With r2SCAN+rVV10, we obtain for Ba6RhAs2I3 (space group C2/m) an atomic volume of 39.7 Å³/atom.
With r2SCAN with spin–orbit coupling, we obtain for CB electrons in Bi2S3 (space group #12) (remark: The undoped crystal's own electrons and holes change the coefficient by 10 μV/K or more up to 10¹⁸ per cm³ at 600 K and up to 10¹⁹ at 900 K, and the second set's often at heavier doping and lower temperature too. Those values hang on the gap, and on giving electrons and holes the same relaxation time. r2SCAN usually makes a gap too narrow. HSE06 gives these bands a gap of 0.62 eV) a S (600 K, doping 1e+18 cm⁻³) of -316 uV/K, a S (600 K, doping 1e+19 cm⁻³) of -252 uV/K and a S (600 K, doping 1e+20 cm⁻³) of -103 uV/K.
Calculations on Y3Mg3IrCuZn (space group #174) with DFT-r2SCAN yield a formation energy of -0.43 eV per atom.
With DFT-r2SCAN, we obtain for In14BiSb (space group #38) a DOS(EF) of 0.42 per eV per atom.
With r2SCAN+rVV10, we obtain for Ca2Mg(NO3)6·12H2O (space group #148) a me* of 33.00 m₀.
Calculations on Ca3Cr2(SeO3)6 (space group #167) with r2SCAN+U yield an effective valence band density of states (300 K) of 3.2e+20 per cm³, a ΔE to next VB (same spin) of 0.00 eV and an absolute VBM↑–VBM↓ separation of 0.48 eV.
With r2SCAN+rVV10, we obtain for C4H16B2N2 (space group #2) a me* of 1.50 m₀.
With r2SCAN+U, we obtain for BaCo2RuO5 (space group #186) a largest atom-resolved magnetic moment of 2.38 μ_B and a saturation magnetisation μ_0M_s of 0.00 T.
Calculations on the (100) surface of Cr2AlB2 (space group Cmmm) (4.4 Å film) with DFT-PBEsol yield a magnetic moment of 0.45 Bohr magnetons per atom.
With DFT-r2SCAN, we obtain for HfTiRh4Zn2 (space group #123) a G of 89.4 GPa, a Young's modulus of 234 GPa, a Poisson ratio of 0.31, a density of 11 g cm⁻³, a modulus of hydrostatic compression of 206 GPa and an A^U of 0.15.
With DFT-r2SCAN, we obtain for Zn3CrN4 (space group Pmn21) (at 300 K) a third-order force as a percentage of the second-order force for classical thermal displacements of 16, a percent of heat-carrying phonon scattering due to four-phonon processes of 6 and a Wigner coherence term as a percentage of total κL of 1.
With r2SCAN+rVV10, we obtain for ZnIn2Se4 (space group #82) a gravimetric heat capacity at constant volume (298 K) of 0.273 J g⁻¹ K⁻¹.
Calculations on Li2AgAl3Te6 (space group #157) with PET-OMAD-S (machine-learned potential) yield a polycrystalline transverse sound velocity of 1.525 km/s and a θD^el of 172.6 K.
Calculations on In2CrWO8 (space group Cmmm) with r2SCAN+U yield an n-type DOS effective mass of 17 m₀, a NC (300 K) of 1.7e+21 per cm³, an energy difference from the first conduction band to the next with the same spin of 1.05 eV, a hole effective mass mp* of 2.6 m₀, a valence-band density-of-states effective mass of 2.4 m₀ and an effective valence band density of states (300 K) of 9.3e+19 per cm³.
Calculations on SrHfTe3 (space group #12) with r2SCAN+rVV10 yield a me* of 0.56 m₀.
Calculations on BaPb3O4 (space group #190) with r2SCAN+rVV10 yield a bulk modulus B0 of 38 GPa.
Calculations on RbBO2 (space group R-3c) with DFT-r2SCAN yield a wavenumber ν̃ of the most intense IR line of 1418 cm^-1, an integrated molar absorption coefficient of the strongest IR band of 1094 km/mol, a combined IR intensity of all vibrational modes of 2405 km/mol and a wavenumber of the highest-lying longitudinal polar phonon of 1495 cm^-1.
Calculations on LiLa2AuO2Se2 (space group #115) with revPBE0 yield a calculated direct band gap of 2.912 eV.
With DFT-r2SCAN, we obtain for ScTiMo2C3 (space group #8) a bulk modulus B0 of 196 GPa.
With DFT-r2SCAN, we obtain for Mg2InTi3S8 (space group #166) a magnetic moment of 0.00 Bohr magnetons per atom.
Calculations on Mg3ZnSe4 (space group I-42m) with r2SCAN+rVV10+SOC yield an atomic volume of 25.1 Å³/atom.
Calculations on NaYbP2S6 (space group P-1) with revPBE yield a magnetic moment of 0.10 Bohr magnetons per atom.
With DFT-HSE06, we obtain for Pb2CdSnS4 (space group P4mm) (+1.5% biaxial strain in the (001) plane, other dimensions held) a calculated direct band gap of 0.514 eV.
Calculations on SrGeSe2 (space group #31) with r2SCAN+rVV10 yield a VB1–VB2 splitting of 0.03 eV.